formula	symmetry	system	method	result
O3Ru2	Immm	-	SevenNet-l3i5 (machine-learned potential)	lowest optical phonon at the zone centre (negative if imaginary) 122.0 cm⁻¹
AuCa2Pt3	R-3m	-	PET-OMat-S (machine-learned potential)	lowest optical phonon at the zone centre (negative if imaginary) 54.90 cm⁻¹
HfNa2O6Te	R-3	-	MACE-MPA-0 (machine-learned potential)	lowest optical phonon at the zone centre (negative if imaginary) 65.30 cm⁻¹
InN2Ti4Zn	P-6m2	-	HSE06 hybrid DFT	lowest optical phonon at the zone centre (negative if imaginary) 80.15 cm⁻¹
CoPt3	Pm-3m	+3% biaxial strain in the (001) plane	GGA-PBEsol	lowest optical phonon at the zone centre (negative if imaginary) 94.80 cm⁻¹
CdHgS7Zn5	R3m	-	r2SCAN meta-GGA	lowest optical phonon at the zone centre (negative if imaginary) 22.06 cm⁻¹
Mg3O4Zn	P4/nmm	-	GGA-PBEsol	lowest optical phonon at the zone centre (negative if imaginary) 91.14 cm⁻¹; mean lattice thermal conductivity at 300 K 17.91 W/(m K); lattice thermal conductivity across the c axis at 300 K 19.80 W/(m K); lattice thermal conductivity along the c axis at 300 K 14.15 W/(m K); mean lattice thermal conductivity at 300 K with a single isotope of each element 18.54 W/(m K)
As2Mg2NaRb	P4mm	-	MACE-MPA-0 (machine-learned potential)	lowest optical phonon at the zone centre (negative if imaginary) 57.30 cm⁻¹
InAu2Sb	Pm	-0.75% uniaxial strain along [010]	GGA-PBEsol	lowest optical phonon at the zone centre (negative if imaginary) 39.99 cm⁻¹
KHCl2	I4/mcm	on the lattice of KHBr2	r2SCAN+D3(BJ)	lowest optical phonon at the zone centre (negative if imaginary) 48.03 cm⁻¹; mean electronic relative permittivity 2.292; long-wavelength refractive index (mean over directions) 1.514; birefringence (extraordinary less ordinary index) -0.116
vacancy-ordered double perovskite Br6Cs2Hf	-	-	N12	lowest optical phonon at the zone centre (negative if imaginary) 28.14 cm⁻¹; mean electronic relative permittivity 3.086; long-wavelength refractive index (mean over directions) 1.756; birefringence (extraordinary less ordinary index) 0.000
CGe4Si5	I-4m2	+1.2% shear strain between [110] and [001]	GGA-PBEsol	lowest optical phonon at the zone centre (negative if imaginary) 72.47 cm⁻¹
YPt4In	F-43m	-	PET-OMat-S (machine-learned potential)	lowest optical phonon at the zone centre (negative if imaginary) -29.21 cm⁻¹
AlCaMgZn	F-43m	at 4.5 GPa	GGA-PBEsol	lowest optical phonon at the zone centre (negative if imaginary) 135.9 cm⁻¹
As2Cd	I4122	+1.6% uniaxial strain along [001], other dimensions held	DFT-LDA	lowest optical phonon at the zone centre (negative if imaginary) 49.95 cm⁻¹
Ni2Ti	Fd-3m	+1.6% uniaxial strain along [001], other dimensions held	GGA-PBEsol	lowest optical phonon at the zone centre (negative if imaginary) -38.10 cm⁻¹